First-principles data

1. B₂C₂Ca (space group I4/mcm), at T = 600 K: DFT (r2SCAN) κL ∥ a (within one 100 nm grain) 23 W/m·K, intragranular κ_lat along the b axis (grain size 100 nm) 23 W/m·K, lattice thermal conductivity along the c axis within a single 100 nm grain 5.0 W/m·K
2. Ag₈GaZn₂ (space group C2/m): DFT (r2SCAN) R at λ = 450 nm 69 %, R at λ = 550 nm 77 %, R at λ = 633 nm 85 %, R at λ = 650 nm 86 %